DFT results

Cu3OF5 [P-1] was studied in HSE06 hybrid DFT, where its calculated smallest direct gap equals 1.49 eV.
Within HSE06 hybrid DFT, L12 PtPd3 [Pm-3m] is found to have a DOS near E$_F$ (about ±0.2 eV) of 1.402 states/eV per atom.
Within r2SCAN with HSE06 band edges, a nitrogen atom occupying a tellurium lattice site (NTe) in Y$_2$O$_2$Te (yttrium oxytelluride) [I4/mmm] is found to have a trap level E$_t$ − E$_v$ (+1/0) of 1.34 eV and a trap depth E$_c$ − E$_t$ (+1/0) of 0.31 eV.
Within r2SCAN+rVV10, Cs$_3$AgMg$_2$Cl$_8$ [P$\bar{3}$m1] is found to have an energy above the convex hull of 59 meV/atom, an atomisation energy per atom of 3.46 eV atom⁻¹ and a density of 3.22 g/cc.